Crystal; Space group; System; Theory; Result
Al4P2AsSb; I-42m; -; PET-OMAD-S (machine-learned potential); "lowest Γ-point phonon frequency excluding acoustic modes (imaginary reported as negative) 97.65 cm-1; mean κ_lat (T = 300 K) 30.65 W/m·K; κL (⊥ c, 300 K) 33.38 W/m·K; κL along the c axis at room temperature 25.19 W/m·K; orientation-averaged phonon thermal conductivity at room temperature for isotopically pure material 31.30 W/m·K"
K5PtAgO2; P4/mmm; -; MACE-MPA-0 (machine-learned potential); lowest Γ-point phonon frequency excluding acoustic modes (imaginary reported as negative) 38.46 cm-1
CaAuAs; P6_3mc; -; PET-OMAD-S (machine-learned potential); lowest Γ-point phonon frequency excluding acoustic modes (imaginary reported as negative) 13.08 cm-1
In3Ga2Al2Sb7; R3m; -; PET-OMAD-S+D3(BJ) (machine-learned potential); lowest Γ-point phonon frequency excluding acoustic modes (imaginary reported as negative) 22.48 cm-1
SrCu; Cmcm; -; SevenNet-0 (machine-learned potential); lowest Γ-point phonon frequency excluding acoustic modes (imaginary reported as negative) 78.92 cm-1
γ-lithium phosphate; -; (010)-plane biaxial strain: +3%; PET-OMAD-S (machine-learned potential); lowest Γ-point phonon frequency excluding acoustic modes (imaginary reported as negative) 80.06 cm-1
Al2WO6; P-31m; -; PBEsol; lowest Γ-point phonon frequency excluding acoustic modes (imaginary reported as negative) 261.1 cm-1
AsSbSTe2; Imm2; -; SevenNet-l3i5 (machine-learned potential); lowest Γ-point phonon frequency excluding acoustic modes (imaginary reported as negative) -137.2 cm-1
LaMo2Si2C; P4/mmm; uniaxial strain ∥ [110]: +1.6%; HSE06; lowest Γ-point phonon frequency excluding acoustic modes (imaginary reported as negative) 121.8 cm-1
Ti3ReAu2; P4/mmm; -; PET-OMat-S (machine-learned potential); lowest Γ-point phonon frequency excluding acoustic modes (imaginary reported as negative) 57.75 cm-1
GeAs2Te4; R-3m; (0001)-plane biaxial strain: +2.4%; LDA; lowest Γ-point phonon frequency excluding acoustic modes (imaginary reported as negative) -68.80 cm-1
monoclinic NiP2; C2/c; -1.5% biaxial strain in the (010) plane; PET-OMat-S (machine-learned potential); "lowest Γ-point phonon frequency excluding acoustic modes (imaginary reported as negative) 113.9 cm-1; mean κ_lat (T = 300 K) 28.48 W/m·K; orientation-averaged phonon thermal conductivity at room temperature for isotopically pure material 29.32 W/m·K"
RuRh2Pt; I-4m2; +1.5% uniaxial strain along [001], other dimensions held; r2SCAN; lowest Γ-point phonon frequency excluding acoustic modes (imaginary reported as negative) 149.5 cm-1
Nb2Pt; I4/mcm; -; HSE06; lowest Γ-point phonon frequency excluding acoustic modes (imaginary reported as negative) 97.37 cm-1
BaAu2SiSe4; I222; -; MACE-MPA-0 (machine-learned potential); lowest Γ-point phonon frequency excluding acoustic modes (imaginary reported as negative) 16.59 cm-1
WZnAl2; I-4m2; (001)-plane biaxial strain: +1%; SOGGA; lowest Γ-point phonon frequency excluding acoustic modes (imaginary reported as negative) 142.0 cm-1